r2SCAN gives triclinic As4 O7 in P1̄ a unit cell volume of 296.7 Å³ and a number of formula units Z of 2.
PET-OMat-S (machine-learned potential) gives tetragonal Bi2 Ca4 O1 in I4/mmm a unit cell volume (Z = 2) of 378.4 Å³.
r2SCAN predicts that monoclinic Hf1 N2 Zr2 in C2/m has a unit cell volume (20 atoms) of 287.2 Å³.
r2SCAN gives orthorhombic Ag1 Ba6 Zn5 in Cmmm a unit cell volume (24 atoms) of 815.5 Å³.
PET-OMat-S (machine-learned potential) predicts that Zn2SSe in R3m has a unit cell volume (hexagonal axes) of 262.5 Å³ and a number of formula units Z of 3.
MACE-MPA-0 (machine-learned potential) gives orthorhombic Co11 Mo2 Ni1 Ta2 in Amm2 a unit cell volume (Z = 2) of 380.4 Å³.
PET-OMat-S (machine-learned potential) predicts that trigonal Al5 As3 Ga1 N3 in P3m1 has a unit cell volume of 194.9 Å³, a number of atoms in the cell of 12 and a volume per atom of 16.25 Å³.
r2SCAN gives monoclinic Cu5 In1 O4 in P2/c a unit cell volume of 244.6 Å³ and a number of formula units Z of 2.
r2SCAN predicts that Ni5Zn2Si in I4/mmm has a unit cell volume (16 atoms) of 176.3 Å³.
GFN1-xTB (tight binding) gives orthorhombic Ge1 Si5 Sn2 in Cmm2 a unit cell volume of 377.9 Å³, a number of formula units Z of 2 and a volume per atom of 23.62 Å³.
PBEsol predicts that halite (NaCl) has a unit cell volume (Z = 4) of 175.2 Å³ and a volume per atom of 21.90 Å³.
PBEsol predicts that cubic Co1 V1 in Pm3̄m has a unit cell volume (Z = 1) of 23.28 Å³.
r2SCAN gives tetragonal ordered Ba₀.₃₇₅Sr₀.₆₂₅TiO₃ in P4/mmm a unit cell volume of 491.2 Å³ and a number of atoms in the cell of 40.
r2SCAN predicts that orthorhombic Mn1 Ni1 P1 in Pnma has a unit cell volume (Z = 4) of 143.2 Å³.
PBEsol predicts that orthorhombic Al1 Fe1 Ni1 Rh1 in Pmmm has a unit cell volume (Z = 1) of 49.20 Å³.
PBE+U gives ZrSiO4 in C2 a unit cell volume (Z = 4) of 539.8 Å³.